{"formula": "KMnCl2F", "sg": "P4/mmm, No. 123", "xc": "r²SCAN+U", "calculated density [g/cm³]": 2.82, "energy relative to the most stable decomposition products [meV per atom]": 5}
{"formula": "cobalt(II) iodide", "sg": "I-42d, No. 122", "xc": "r²SCAN+rVV10", "calculated density [g/cm³]": 4.94, "energy relative to the most stable decomposition products [meV per atom]": -99, "cohesive energy [eV/atom]": 2.89, "measured": "CoI2 (P-3m1): cohesive energy = 2.52 eV per atom (heats of formation); CoI2 (α, P-3m1): density = 5.68 g/cm³"}
{"formula": "LiNO3", "sg": "R-3c", "xc": "PBE", "volume [A^3/atom]": 10}
{"formula": "zinc silicon nitride", "sg": "R-3m, No. 166", "case": "biaxial ε∥ = -0.8%, (0001) plane", "xc": "PET-OMAD-S (machine-learned potential)", "volume [A^3/atom]": 8}